Compound	Symmetry	System	Theory	Cleaving energy [J/m²]
V₂Pd₃S₈	P3̄m1	free-standing 2D crystal, 1-layer	r2SCAN+D3(BJ)	0.5
Nb₂HfTe₆	C2/m	free-standing 2D crystal, 1-layer	r2SCAN+rVV10	0.3
1T-CrTe2	P-3m1	sheet, 1 layer	DFT (LDA)	0.4
Pt₄HfS₄Se₆	Cm	free-standing 2D crystal, 1-layer	rVV10	0.4
Sn₃S₄Se₂	R3	free-standing 2D crystal, 3-layer slab	r2SCAN+D3(BJ)	0.3
aluminum selenide	P3m1	free-standing 2D crystal, 2-layer slab	rVV10	0.5
MoTa₂S₅Se	Cm	free-standing 2D crystal, 2-layer slab	rVV10	0.5
MnPSe4	C2/m	sheet, 1 layer	rVV10	0.4
orthorhombic tin selenide	Pnma	free-standing 2D crystal, 3-layer slab	rev-vdW-DF2	0.5
SnGaTe	R3̄m	free-standing 2D crystal, 1-layer	rVV10	0.3
ZrS2	R-3m	sheet, 1 layer	DFT (LDA)	0.3
Ta₂ZrHfSe₈	C2/m	free-standing 2D crystal, 2-layer slab	r2SCAN+D3(BJ)	0.4
AsSeCl	P21/m	sheet, 1 layer	MACE-MPA-0+D3(BJ) (machine-learned potential)	0.3
Ni₃IrSe₈	P3̄m1	free-standing 2D crystal, 1-layer	r2SCAN+rVV10	0.6
TiZr₃S₈	R3̄m	free-standing 2D crystal, 2-layer slab	HSE06+D3	0.2
Te2Se	R3m	sheet, 1 layer	vdW-DF-C09	0.5
Bi₂Sb₂S₃Te₃	Pm	free-standing 2D crystal, 1-layer	r2SCAN+D3(BJ)+SOC	0.3
gold difluoride	Cmce	free-standing 2D crystal, 4-layer slab	rVV10	0.5
SnGeS2Se2	P21/m	sheet, 2 layers	r2SCAN+rVV10	0.3
InGa5TeSe5	Cm	sheet, 2 layers	HSE06+D3	0.2
Sn₂Pt₃SeS₉	Cm	free-standing 2D crystal, 1-layer	MACE-MPA-0+D3(BJ) (machine-learned potential)	0.5
WSSe	Pnma	sheet, 2 layers	r2SCAN+D3(BJ)	0.5
Mo₂SeTe₃	Cm	free-standing 2D crystal, 1-layer	r2SCAN+rVV10	0.4
TiS3	Cmcm	sheet, 3 layers	r2SCAN+D3(BJ)	0.4